First-principles data

ULuF$_6$ (Fm$\bar{3}$m, cubic) by r2SCAN+U => net magnetization 0.20 T
Au$_2$PdMn (I$\bar{4}$m2, tetragonal) by DFT-r2SCAN => net magnetization 0.82 T, degree of spin polarisation at the Fermi energy -7 %